Computed values

Formula & Space group & Functional & r²SCAN orientation-averaged coefficient of linear thermal expansion at 300 K [ppm/K] & Mean linear CTE (300–1000 K, r2SCAN) [ppm/K] & r2SCAN Grüneisen parameter γ at 300 K & Isochoric temperature derivative of pressure at 300 K from r2SCAN [MPa/K] & experiment \\
\hline
alpha-PbO2-type SnO2 & Pbcn & r2SCAN, quasi-harmonic to first order & 4.0 & 5.4 & 0.92 & 2.37 & SnO2 (P42/mnm): linear thermal expansion coefficient = 3.4 10⁻⁶/K (298 K), Grüneisen parameter = 0.88 \\
antiperovskite AlLa3N & #221 & r2SCAN, quasi-harmonic to first order & 7.94 & 8.4 & 1.09 & 1.62 & - \\